Within DFT-HSE06, Ba3SiO (Imma, no. 74) is found to have an E_form of -1.27 eV/atom.

Sr2WO5 (Pnma) was studied in DFT-r2SCAN, where its separation between the self-trapped electron level and the bottom of the conduction band equals 1.14 eV and its electron self-trapping energy equals 0.45 eV.

Within r2SCAN+SOC, holes in BaLa2O4 (Cmcm) is found to have a 600 K Seebeck coefficient when doped to 1e+18 carriers per cubic centimeter of 786 uV/K, a 600 K Seebeck coefficient when doped to 1e+19 carriers per cubic centimeter of 588 uV/K, a 600 K Seebeck coefficient when doped to 1e+20 carriers per cubic centimeter of 390 uV/K and a 600 K Seebeck coefficient when doped to 1e+21 carriers per cubic centimeter of 192 uV/K.

P substituting for N (next to 1 Si) in HfGe4SiN8 (R3m) (1 in 32) was studied in DFT-PBEsol, where its substitutional energy equals 3.30 eV.